DFT results

1. KAuSe2 (Immm): HSE06 calculated bandgap 0.72 eV
2. galena (lead sulfide) (#225), +3.6% biaxial strain parallel to (001), zero out-of-plane strain: B3LYP calculated bandgap 1.66 eV; vs measured: unstrained PbS (cubic, Fm-3m): band gap = 0.41 eV (298 K)
3. Cs2HgPdCl6 (P4/mmm): HSE06 calculated bandgap 1.09 eV
4. L21 Co₂TaSi: r2SCAN calculated bandgap 0.00 eV